1. spinel Ga2ZnO4 (space group Fd-3m): PBEsol, harmonic, on the crystal relaxed again in that frequency of the highest optical mode at Γ with LO–TO splitting 683 cm-1
2. CuF3 (space group C2/m), -2.4% (001) biaxial strain: rVV10 lowest optical phonon frequency at Γ (imaginary shown as negative) 152.4 cm-1
3. Sc3HfZr4N8 (space group R-3m): r2SCAN real part of the dielectric function at 633 nm -7.5, imaginary permittivity ε″ at 633 nm 1.4
4. Tm2O3(110) on HfS3(001): r²SCAN+rVV10 with HSE06 band edges (remark: 4f levels left out) ΔEv (Tm2O3 relative to HfS3) 0.558 eV, ΔEc (Tm2O3 relative to HfS3) 4.27 eV
5. Ta2Ga2Cu3CaO12 (space group Pn-3): r²SCAN+U highest zero-field quadrupole resonance frequency of the Ta nuclei 72.1 MHz, Vzz(O) -4.38 ×10²¹ V/m², ηQ(O) 0.57, absolute value of eQV_zz/h at the oxygen nucleus 2.71 MHz, highest zero-field quadrupole resonance frequency of the O nuclei 0.770 MHz
6. MgKP (space group P4/nmm): HSE06 computed lowest direct bandgap 2.54 eV
7. pyrite-type MnTe2 (space group Pa-3), (100) surface plane, terminated by a half layer of Mn over Te: r²SCAN+rVV10 outward displacement of the outermost Mn atoms relative to the slab centre -2.21 angstrom
8. AlZnSbTe (space group R3m), (11-20) surface plane: r2SCAN surface IP 5.2 eV
9. Tc7MoZr4 (space group P-3m1): PBEsol E_form -0.3 eV per atom
10. AgMo4B4Sb (space group P2221): r2SCAN mass per unit volume 8.44 g/cm3, ΔE vs. competing phases 67 meV per atom, cohesive energy 5.62 eV per atom, density of states at the Fermi energy 0.34 per eV per atom
11. CrTaC2 (space group R-3m), Mn substituting for Cr, 25% Mn: PBEsol unit-cell parameter a 3.072 angstrom, c-axis lattice parameter 14.25 angstrom, doped-site bond distance d_avg, averaged over the 6 nearest neighbours 2.083 angstrom, volume change per atom -0.476 %
12. Y3HfN4 (space group Cmmm): PBEsol with spin–orbit coupling ħω_max 73 meV
13. PdSe2 (space group Pbcn): r2SCAN reflectivity for light of wavelength 450 nm 41 %, reflectivity for light of wavelength 550 nm 51 %, reflectivity for light of wavelength 633 nm 54 %, reflectivity for light of wavelength 650 nm 53 %
14. Zn3Hf2Sc (space group P4/mmm): HSE06 computed energy gap 0.0 eV
15. SnZn2SiP4 (space group I-4): r2SCAN E_form -0.3 eV per atom
16. Mo2NdRbO8 (space group Pbcn), magnesium at the neodymium position: r²SCAN with HSE06 band edges N_unpaired (excluding 4f, q = +1) 0.00, N_unpaired (excluding 4f, q = 0) 1, N_unpaired (excluding 4f, q = -1) 0.00
17. scheelite-type HfSiO4 (space group I41/a): r2SCAN basal-plane hole effective mass 1.7 m_e, hole eff. mass (c direction) 9.2 m_e
18. InCo2FeN (space group P4/mmm): r2SCAN (remark: doubtful; without LO-TO splitting) highest Γ-point phonon frequency 592 cm-1
19. Ta3LaO9 (space group Pnma): HSE06 computed lowest direct bandgap 4.34 eV, computed band-gap energy (incl. SOC) 4.31 eV, computed lowest direct energy gap with spin–orbit effects 4.31 eV; vs experiment: Ta3LaO9 (perovskite): band gap = 3.87 eV
20. GaMnNi2 (space group I4/mmm): r²SCAN+DMFT at 600 K with a fixed double counting, paramagnetic, from the conductivity under 0.5 eV plasma energy ħω_p from σ1(ω) below 0.5 eV in dynamical mean-field theory 4.10 eV
21. Cu2CoZr3 (space group Cmmm): r2SCAN mean-field ordering temperature 488 K, TCW 488 K
22. AlGa3P2Sb2 (space group C2), -2% biaxial strain in the (100) plane: r2SCAN lowest optical phonon frequency at Γ (imaginary shown as negative) 75.61 cm-1, one-third of the trace of the high-frequency dielectric tensor 11.21, static refractive index n(0) averaged over directions 3.348
23. La2ScPt4Sn3 (space group P-4m2): r2SCAN N_5d(EF) of La in states/(eV·La atom) 1.16, N_4f(EF) of La in states/(eV·La atom) 0.11, N_3d(EF) of Sc in states/(eV·Sc atom) 1.23, N_5d(EF) of Pt in states/(eV·Pt atom) 0.34, N_5s(EF) of Sn in states/(eV·Sn atom) 0.033, N_5p(EF) of Sn in states/(eV·Sn atom) 0.53
24. CoMn3Nb2 (space group P63/mmc): r²SCAN+DMFT at 600 K with a fixed double counting, paramagnetic charge gap of the paramagnetic DMFT solution 0.0 eV, maximum root-mean-square z component of the instantaneous local moment in DMFT 2.15 μ_B, maximum persistent local magnetic moment along one axis in the paramagnetic state (DMFT) 0.61 μ_B
25. Ga3RuSc4 (space group P4/mmm): r2SCAN single-crystal elastic constant C11 160 GPa, single-crystal elastic constant C12 68.6 GPa, single-crystal elastic constant C13 75.9 GPa, single-crystal elastic constant C33 122 GPa, single-crystal elastic constant C44 75.2 GPa, single-crystal elastic constant C66 75.1 GPa
26. Cu2Sb3 (space group R-3c): HISS near-Fermi-level density of states (DOS, window half-width ≈ 0.2 eV) 0.295 states/eV per atom
27. Ca3NTe (space group Pm-3m): r2SCAN DOS at the Fermi level 0.31 per eV per atom
28. PuNp2Na3Se6 (space group C2/m): r²SCAN+rVV10 CBM effective mass 4.40 m_e
29. MnN (space group P63/mmc): r2SCAN shear modulus 96 GPa, modulus of elasticity 249 GPa
30. InAuHf (space group F-43m): r2SCAN Frohlich mass (hole) 1.4 m_e, electron effective mass in the Fröhlich model 0.42 m_e
31. C11H12N4 (space group P-1): r²SCAN+rVV10 K/G 2.10, vl 3.82 km/s, vt 2.06 km/s, average acoustic velocity 2.30 km/s, Debye temperature TD 328 K, lower limit of lattice thermal conductivity 1.0 W/mK
32. AgDy3GeS7 (space group P63), zirconium at the dysprosium position, at the chemical potential limit most favorable to the defect: r²SCAN with HSE06 band edges E_f(q = +1, EF = E_VBM) -0.48 eV, E_f(q = 0, EF = E_VBM) 1.58 eV, E_f(q = -2, EF = E_VBM) 6.79 eV, E_f(q = -3, EF = E_VBM) 8.81 eV